Computed values

According to HSE06 + SOC, RuGa₂ [Fddd, #70] has a undoped conductivity over relaxation time (600 K) of 0.034 ×10¹⁸ per Ω m s and a undoped conductivity over relaxation time (900 K) of 0.40 ×10¹⁸ per Ω m s. At the HSE06 + SOC level, orthorhombic silicon diphosphide [Pbam, #55] shows a undoped conductivity over relaxation time (a, 900 K) of 5.9e-05 ×10¹⁸ per Ω m s, a undoped conductivity over relaxation time (b, 900 K) of 4.7e-05 ×10¹⁸ per Ω m s and a undoped conductivity over relaxation time (c, 900 K) of 0.00028 ×10¹⁸ per Ω m s.